Calculated properties

[r²SCAN + spin-orbit coupling] Hf3Fe4P4 in Immm: spin magnetisation = 0.60 T
[r²SCAN shifted to the HSE06 gap] CsCuNa₂O₂ in I4/mmm, No. 139: refractive index at long wavelengths = 1.86, electronic permittivity = 3.46, refractive index at 589 nm = 1.92, birefringence at long wavelengths = 0.007, birefringence at 589 nm = 0.006, Abbe number = 21
[Stillinger-Weber (force field)] CdHg₅S₄Te₂ in P3m1, No. 156, under uniaxial strain of +2% in the [11-20] direction: energy relative to the unstrained cell = 1.712 meV/atom, uniaxial stress, positive in tension = 1.002 GPa
[r2SCAN] CoGe₂Zr₃ in Pnma, No. 62: bulk modulus = 132 GPa
[DD-RSH-CAM with spin-orbit coupling] cation-ordered wurtzite N₄WZn₃: theoretical excess of the least direct gap over the band gap by DD-RSH-CAM = 0.24 eV
[r²SCAN+rVV10] CdHg₂Se₂Te in Cmc2₁, No. 36: electrons per atom (filled shells, Hg 5d) = 10, band centre from the Fermi level (filled shells, Hg 5d) = -6.67 eV, electrons per atom (filled shells, Cd 4d) = 10, band centre from the Fermi level (filled shells, Cd 4d) = -8.37 eV, electrons per atom (filled shells, Te 5s) = 1.9, band centre from the Fermi level (filled shells, Te 5s) = -11.03 eV
[HSE06 + spin-orbit coupling] Cd2TeS in I-42d, electrons: highest power factor over relaxation time (300 K) = 1.4 ×10¹⁰ W/(m K² s), highest power factor over relaxation time (600 K) = 3.9 ×10¹⁰ W/(m K² s), highest power factor over relaxation time (900 K) = 7.0 ×10¹⁰ W/(m K² s)
[HSE06+D3] As₄HgSn₂Zn in I-4, No. 82: formation energy = -0.12 eV per atom
[HSE06] SSeTi in Pnma, No. 62: theoretical smallest direct gap = 0.863 eV
[r2SCAN] amorphous FeZrP (atomic ratio Fe:Zr:P = 82:5:13) (remark: a learned potential made the glass): density = 7.21 g/cm³
[r2SCAN] antimony arsenide in P2/m, No. 10: shear modulus = 17 GPa, Young's modulus = 44 GPa
[r2SCAN] SrCa2BN3 in P4/mmm: static dielectric constant = 15.9
[r²SCAN shifted to the HSE06 gap] F₆Fr₂HgRb in Fm-3m, No. 225: refractive index at long wavelengths = 1.82, electronic permittivity = 3.32, refractive index at 589 nm = 1.60, onset of direct absorption at 1 per μm = 1.22 eV, theoretical onset above band gap = 0.17 eV, onset of direct absorption at 10 per μm = 1.29 eV
[PBEsol] Mg₅N₈Ta₃ in R-3m, No. 166: bulk modulus = 207 GPa
[OFR2] CrMoP2 in P-6m2, P-6m2 order with 6% unlike pairs (remark: doubtful: it includes the strain energy of another functional's geometry): formation energy = -0.54 eV per atom
[r²SCAN+rVV10] monoclinic MnS₄Sb₂: isochoric specific heat at 298 K = 0.382 J/(g K)